We ran r2SCAN+rVV10 with HSE06 band edges on CaS(100)/Pr2O2S(0001), lattice match 2 (remark: 4f levels left out) and found that its valence-band edge of CaS above that of Pr2O2S is 0.284 eV and its conduction-band edge of CaS above that of Pr2O2S is -0.196 eV.
When Rb2YNp3O12 (P-1) is calculated with r2SCAN+U, the E_hull is 62 meV per atom and the ρ is 5.62 g/cm^3.
When tetragonal Ag1 Sn3 Sr2 Zn4 (P-4m2, No. 115) is calculated with r²SCAN, the n(Ag 4d) per atom summed over filled states is 9.9, the band center ε_4d − E_F of occupied Ag states is -4.96 eV, the n(Zn 3d) per atom summed over filled states is 10, the band center ε_3d − E_F of occupied Zn states is -7.69 eV, the n(Sn 5s) per atom summed over filled states is 1.7 and the band center ε_5s − E_F of occupied Sn states is -7.71 eV.
We ran r2SCAN+DMFT at 600 K with a fixed double counting, paramagnetic on tetragonal N5 Ti4 (I4/m, No. 87) and found that its DMFT bandgap E_g in the PM phase is 0.0 eV, its DMFT mass enhancement 1/Z is 1.10, its γ per formula unit (DMFT) is 5.2 mJ/(mol K²), its maximum root-mean-square z component of the instantaneous local moment in DMFT is 1.35 μB and its largest long-lived local moment of the paramagnet along a single axis from dynamical mean-field theory is 0.03 μB.
When Te on the Bi site in rhombohedral bismuth ferrite (1 in 6) is calculated with GGA-PBEsol (remark: doubtful), the total magnetization of the cell is 0.396 μB and the max. atomic spin moment m_s is 3.529 μB.
When monoclinic Mn1 S6 Te2 (C2/m, No. 12) is calculated with r2SCAN+rVV10 shifted to the HSE06 gap, the refractive index at 8° from [001] at a wavelength of 589 nm is 3.30, the real part of the refractive index for E ∥ b at 589 nm is 4.01 and the principal refractive index at 589 nm (axis close to the bc-plane normal) is 3.92.
We ran HSE06 on N on the S site in orthorhombic silver gallium sulfide (site 4a at 0.06 0.61 0.65) and found that its acceptor ionization energy (0/-1) is 0.63 eV and its E_CBM - E(0/-1) is 1.76 eV.
When the (001) surface of Nb3Ga2C (P4132) (8.8 Å film) is calculated with r²SCAN, the workfunction is 3.88 eV.
When orthorhombic Mo1 N4 Ti2 (Cmmm, No. 65) is calculated with r²SCAN, the G-modulus is 155 GPa and the elastic modulus is 378 GPa.
When Rb2HfBr4I2 (C2/m) (+1.2% uniaxial strain along [010]) is calculated with HISS, the computed energy gap is 4.30 eV.
When a Cu(111)/WSe2(0001) junction is calculated with r2SCAN+rVV10 (remark: this method failed a lab check: work of separation), the ideal work of separation is 0.80 J m-2.
When orthorhombic Ag1 In5 La6 (Cmmm, No. 65) is calculated with r²SCAN, the n(In 5s) per atom summed over filled states is 1.2, the band center ε_5s − E_F of occupied In states is -5.29 eV, the n(In 5p) per atom summed over filled states is 2.0 and the band center ε_5p − E_F of occupied In states is -1.36 eV.
When a H self-interstitial in monoclinic Br1 H1 K2 O1 (P2_1/m, No. 11) (in the growth that favours it most) is calculated with r2SCAN with HSE06 band edges, the energy of formation for net charge +1 with the electron chemical potential at the VBM is -1.78 eV, the energy of formation for net charge 0 with the electron chemical potential at the VBM is 1.64 eV and the energy of formation for net charge -1 with the electron chemical potential at the VBM is 6.13 eV.
When triclinic Cl8 H2 Rb1 Ta1 (P-1, No. 2) is calculated with r2SCAN+rVV10, the energy offset between the first and second valence bands is 0.01 eV.
We ran r²SCAN on ZrNi2Al3 (P6/mmm) and found that its unscreened free-carrier plasma energy ħω_p is 4.54 eV, its lowest principal unscreened plasma frequency is 4.40 eV, its lowest plasmon energy is 16.88 eV, its solar absorptance α_s (opaque) is 46 %, its visible transmittance T_vis at a film thickness of 10 nm is 26 % and its energy width ΔE of the hyperbolic window is 0.00 eV.
When AgBiMo2O8 (I-4m2) is calculated with r²SCAN, the pressure coefficient of the band gap dE_g/dP is -42.9 meV/GPa, the computed volumetric deformation potential of the energy gap is 3.74 eV, the computed dE_g^dir/d ln V is 3.57 eV and the bulk modulus is 87.2 GPa.